{"formula": "NaLi3Ge2", "sg": "Pnma", "xc": "r²SCAN", "ε_2 at 3 eV excluding the intraband (Drude) term": 7.5, "ε_2 at 5 eV excluding the intraband (Drude) term": 7.9}
{"formula": "La2Si2As2P3H", "sg": "P21, no. 4", "xc": "r²SCAN", "formation enthalpy [eV per atom]": -0.82}
{"formula": "Ca3PI3", "sg": "I4132, no. 214", "xc": "r²SCAN+rVV10", "constant-volume specific heat capacity at 298 K [kJ/(kg K)]": 0.314}
{"formula": "Li3Fe2O5", "sg": "Cm, no. 8", "case": "double counting: following, bands: pbesol, kelvin: 600", "xc": "PBEsol+DMFT at 600 K", "magnetic-ion share of the DMFT DOS at the gap edge where that share is smaller (0 if gapless or if a wide band sets the gap) [%]": 0.00}
{"formula": "ordered SrSe0.5S0.5", "sg": "R-3m, no. 166", "xc": "r²SCAN+rVV10", "B_0 [GPa]": 50}
{"formula": "La4RuSb", "sg": "P21/m, no. 11", "xc": "r²SCAN", "total spin moment M_spin with spin–orbit coupling (SOC) [μB per formula unit]": 0.51}
{"formula": "SbTeI", "sg": "C2/m, no. 12", "case": "r2SCAN+rVV10 optimized structure", "experimental value": "SbTeI (phase not stated): optical gap 1.28 eV (in the basal plane, E perpendicular to c)", "xc": "PBE0", "calculated energy gap [eV]": 1.78}
{"formula": "2D heterostructure WSSe/MoSeS", "xc": "HSE06 with r²SCAN's spin-orbit shift", "calculated band gap of the bottom layer [eV]": 1.938, "calculated band gap of the top layer [eV]": 1.904}
{"formula": "2D heterostructure InSe/HfS2", "xc": "r²SCAN+rVV10", "adhesion energy [meV Å⁻²]": 12.75, "vdW gap width [Å]": 3.382, "interface dipole (ID) [eV]": -0.055}
{"formula": "AcOF", "sg": "R-3m, no. 166", "xc": "HSE06", "calculated energy gap [eV]": 5.35}
{"formula": "KFeFCl2", "sg": "P4/mmm, no. 123", "case": "S_F, 1 out of 6", "xc": "PBEsol", "remark": "doubtful", "total spin moment per cell [Bohr magnetons]": 0.000, "largest single-site spin moment (m_max) [Bohr magnetons]": 3.343}
{"formula": "Sc5RuAl2", "sg": "Pbam", "xc": "r²SCAN", "NN Sc–Ru separation [Å]": 2.63, "NN Sc–Al separation [Å]": 2.88}
{"formula": "Co7Ni2Ir", "sg": "C2/m, no. 12", "xc": "r²SCAN", "average QTAIM charge of Co [e]": 0.14, "average QTAIM charge of Ni [e]": -0.15, "average QTAIM charge of Ir [e]": -0.66}
{"formula": "La2MnRh4Ge3", "sg": "P-4m2, no. 115", "xc": "r²SCAN", "Rh 4d orbital occupancy per atom": 8.4, "normalized first moment of the occupied Rh 4d projected density of states about E_F [eV]": -2.74, "Ge 4s orbital occupancy per atom": 1.4, "normalized first moment of the occupied Ge 4s projected density of states about E_F [eV]": -9.18, "Ge 4p orbital occupancy per atom": 2.8, "normalized first moment of the occupied Ge 4p projected density of states about E_F [eV]": -3.41}
{"formula": "Zr2Zn3Ga", "sg": "Pmm2", "xc": "vdW-DF3-opt2", "density of states within about 0.2 eV of the Fermi energy [states/eV per atom]": 0.530}
{"formula": "ScCoAs", "sg": "Pnma, no. 62", "xc": "r²SCAN", "average QTAIM charge of Sc [e]": 1.54, "average QTAIM charge of Co [e]": -0.28, "average QTAIM charge of As [e]": -1.26}